First-principles data

Q: What does DFT (r2SCAN) give for CaAgAs (Pnma)?
A: The phonon free energy Fph(50 K) is 24 meV atom⁻¹, the phonon free energy Fph(100 K) is 18 meV atom⁻¹, the phonon free energy Fph(200 K) is -5 meV atom⁻¹, the phonon free energy Fph(298 K) is -41 meV atom⁻¹, the phonon free energy Fph(600 K) is -193 meV atom⁻¹ and the phonon free energy Fph(1000 K) is -454 meV atom⁻¹.

Q: What does r2SCAN+U give for brownmillerite Sr2MnAlO5?
A: The phonon free energy Fph(50 K) is 64 meV atom⁻¹, the phonon free energy Fph(100 K) is 62 meV atom⁻¹, the phonon free energy Fph(200 K) is 52 meV atom⁻¹, the phonon free energy Fph(298 K) is 35 meV atom⁻¹, the phonon free energy Fph(600 K) is -55 meV atom⁻¹ and the phonon free energy Fph(1000 K) is -230 meV atom⁻¹.

Task: estimate the r2SCAN+U result for MgCo2V2O8 (C2/m).
Answer: phonon free energy Fph(50 K) 73 meV atom⁻¹, phonon free energy Fph(100 K) 72 meV atom⁻¹, phonon free energy Fph(200 K) 65 meV atom⁻¹, phonon free energy Fph(298 K) 50 meV atom⁻¹, phonon free energy Fph(600 K) -28 meV atom⁻¹ and phonon free energy Fph(1000 K) -187 meV atom⁻¹

Task: estimate the DFT (r2SCAN) result for defect chalcopyrite cadmium aluminum sulfide.
Answer: phonon free energy Fph(50 K) 47 meV atom⁻¹, phonon free energy Fph(100 K) 44 meV atom⁻¹, phonon free energy Fph(200 K) 30 meV atom⁻¹, phonon free energy Fph(298 K) 7 meV atom⁻¹, phonon free energy Fph(600 K) -105 meV atom⁻¹ and phonon free energy Fph(1000 K) -310 meV atom⁻¹

Task: estimate the r2SCAN+rVV10 result for SnGeSe4 (P-42c).
Answer: phonon free energy Fph(50 K) 26 meV atom⁻¹, phonon free energy Fph(100 K) 20 meV atom⁻¹, phonon free energy Fph(298 K) -42 meV atom⁻¹, phonon free energy Fph(600 K) -196 meV atom⁻¹ and phonon free energy Fph(1000 K) -460 meV atom⁻¹

Task: estimate the r2SCAN+rVV10 result for ordered GeSe1.5S0.5 (Cm).
Answer: phonon free energy Fph(50 K) 31 meV atom⁻¹, phonon free energy Fph(100 K) 26 meV atom⁻¹, phonon free energy Fph(200 K) 3 meV atom⁻¹, phonon free energy Fph(298 K) -31 meV atom⁻¹, phonon free energy Fph(600 K) -176 meV atom⁻¹ and phonon free energy Fph(1000 K) -426 meV atom⁻¹

Q: What does r2SCAN+rVV10 give for KNdGeS4 (P2_1)?
A: The phonon free energy Fph(50 K) is 35 meV atom⁻¹, the phonon free energy Fph(100 K) is 31 meV atom⁻¹, the phonon free energy Fph(200 K) is 12 meV atom⁻¹, the phonon free energy Fph(298 K) is -17 meV atom⁻¹, the phonon free energy Fph(600 K) is -149 meV atom⁻¹ and the phonon free energy Fph(1000 K) is -382 meV atom⁻¹.

Q: What does r2SCAN+rVV10 give for calcium amidoborane (CaB2N2H10) (C2)?
A: The phonon free energy Fph(50 K) is 218 meV atom⁻¹, the phonon free energy Fph(100 K) is 217 meV atom⁻¹, the phonon free energy Fph(200 K) is 212 meV atom⁻¹, the phonon free energy Fph(298 K) is 204 meV atom⁻¹, the phonon free energy Fph(600 K) is 159 meV atom⁻¹ and the phonon free energy Fph(1000 K) is 65 meV atom⁻¹.

Q: What does r2SCAN+U+rVV10 give for O1-cobalt(IV) oxide?
A: The phonon free energy Fph(50 K) is 85 meV atom⁻¹, the phonon free energy Fph(100 K) is 84 meV atom⁻¹, the phonon free energy Fph(200 K) is 79 meV atom⁻¹, the phonon free energy Fph(298 K) is 69 meV atom⁻¹, the phonon free energy Fph(600 K) is 5 meV atom⁻¹ and the phonon free energy Fph(1000 K) is -133 meV atom⁻¹.

Q: What does r2SCAN+rVV10 give for Rb2Te2 (Pbam)?
A: The phonon free energy Fph(50 K) is 12 meV atom⁻¹, the phonon free energy Fph(100 K) is 1 meV atom⁻¹, the phonon free energy Fph(200 K) is -36 meV atom⁻¹, the phonon free energy Fph(298 K) is -84 meV atom⁻¹, the phonon free energy Fph(600 K) is -279 meV atom⁻¹ and the phonon free energy Fph(1000 K) is -597 meV atom⁻¹.

Task: estimate the DFT (r2SCAN) result for MgNb4O10 (P1).
Answer: phonon free energy Fph(50 K) 71 meV atom⁻¹, phonon free energy Fph(100 K) 70 meV atom⁻¹, phonon free energy Fph(200 K) 63 meV atom⁻¹, phonon free energy Fph(298 K) 49 meV atom⁻¹, phonon free energy Fph(600 K) -30 meV atom⁻¹ and phonon free energy Fph(1000 K) -189 meV atom⁻¹

Task: estimate the r2SCAN+rVV10 result for Ga3AlSe4 (P63mc).
Answer: phonon free energy Fph(50 K) 32 meV atom⁻¹, phonon free energy Fph(100 K) 28 meV atom⁻¹, phonon free energy Fph(200 K) 8 meV atom⁻¹, phonon free energy Fph(298 K) -23 meV atom⁻¹, phonon free energy Fph(600 K) -159 meV atom⁻¹ and phonon free energy Fph(1000 K) -398 meV atom⁻¹